Computed values

compound; symmetry; system; functional; remark; result
Ag2CuTiS4; I-42m; neutral silver vacancy, 40-atom cell; r2SCAN; doubtful: the average over energy may be far from the value at the Fermi level itself, and can even change the other way; density of states within about 0.4 eV of the Fermi level 0.592 states/eV per atom
alpha-TiCr2; -; -; r2SCAN; -; density of states within about 0.4 eV of the Fermi level 0.600 states/eV per atom
Mo4Ru6CoNi; Cm; +1.5% uniaxial strain along [001]; optB88-vdW; -; density of states within about 0.4 eV of the Fermi level 1.053 states/eV per atom
Cr8Rh; I4/mmm; neutral interstitial nitrogen atom, 27-atom cell; r2SCAN; -; density of states within about 0.4 eV of the Fermi level 0.955 states/eV per atom
La2AgGa2; C2/m; neutral B interstitial, 30-atom cell; HISS; -; density of states within about 0.4 eV of the Fermi level 0.483 states/eV per atom
Nb4CuSi; P4/mcc; -; HSE06; -; density of states within about 0.4 eV of the Fermi level 0.673 states/eV per atom
ZrPtSe2Te2; P3m1; iodine-on-selenium substitution (next to 3 Zr), 1 in 8; rVV10; -; density of states within about 0.4 eV of the Fermi level 0.352 states/eV per atom
Hf8C4N3; C2/m; zirconium-on-hafnium substitution (next to 4 C and 1 N), 1 in 16; r2SCAN; -; density of states within about 0.4 eV of the Fermi level 0.231 states/eV per atom
In6N2PAs3; P3m1; -; rev-vdW-DF2; -; density of states within about 0.4 eV of the Fermi level 0.104 states/eV per atom
ZrTaC2; P3m1; neutral C vacancy (site 3 of 6), 36-atom cell; PBEsol; -; density of states within about 0.4 eV of the Fermi level 0.236 states/eV per atom
Hf3Pd4Si4; Immm; -; r2SCAN; -; density of states within about 0.4 eV of the Fermi level 0.301 states/eV per atom
TaVSi2Sb2; P4mm; -; LAK; -; density of states within about 0.4 eV of the Fermi level 0.217 states/eV per atom
Ni6ZnAl8; R-3; neutral nickel-on-aluminum antisite (6-fold site), 60-atom cell; SOGGA; -; density of states within about 0.4 eV of the Fermi level 0.407 states/eV per atom
Sn4Si2Ge5N; P1; middle pair; PBEsol; doubtful: it relaxed to a cell whose proportions differ from the given one's by over 8%; "density of states within about 0.4 eV of the Fermi level 0.250 states/eV per atom; interaction energy of the pair (negative for attraction) -1.423 eV"
Zr5Ge3N; P6_3/mcm; carbon-on-nitrogen substitution, 1 in 4; optB88-vdW; -; density of states within about 0.4 eV of the Fermi level 0.481 states/eV per atom
CuAu-type NbIr; -; hafnium-on-niobium substitution, 1 in 16; r2SCAN+rVV10; -; density of states within about 0.4 eV of the Fermi level 0.776 states/eV per atom
Nb4WC2N3; P-6m2; -; SCAN+rVV10; -; density of states within about 0.4 eV of the Fermi level 0.316 states/eV per atom
Ag5InSn2; I4/mmm; cadmium-on-indium substitution, 1 in 4; r2SCAN; -; density of states within about 0.4 eV of the Fermi level 0.296 states/eV per atom
TiB12; Fm-3m; -; HSE06; -; density of states within about 0.4 eV of the Fermi level 0.108 states/eV per atom
ZrAuGe2; C2/m; mercury-on-gold substitution, 1 in 8; r2SCAN; -; density of states within about 0.4 eV of the Fermi level 0.403 states/eV per atom
Sr2Pt3AuAs4; P-4m2; neutral strontium-on-gold antisite, 40-atom cell; HSE06; -; density of states within about 0.4 eV of the Fermi level 0.280 states/eV per atom
RbMnVBr6; P312; neutral interstitial hydrogen atom, 27-atom cell; HSE06; -; "density of states within about 0.4 eV of the Fermi level 0.103 states/eV per atom; spin polarisation near the Fermi level 100 %; net spin moment of the cell 22 μB; largest spin moment on one atom 4.644 μB"
Ag6Cu3AlIn2; C2/m; -; PBEsol; -; density of states within about 0.4 eV of the Fermi level 0.294 states/eV per atom
Mn4Pd8MgInBi2; C2/m; -; r2SCAN; -; "density of states within about 0.4 eV of the Fermi level 0.360 states/eV per atom; spin polarisation near the Fermi level -12.05 %; largest spin moment on one atom 4.344 μB"